r2SCAN+rVV10 predicts that Ta₂N(101̄0) [P3̄1m] on ZnSiN₂(010) [Pna2₁] (remark: this method failed a lab check: work of separation) has a work of separation of 3.70 J/m².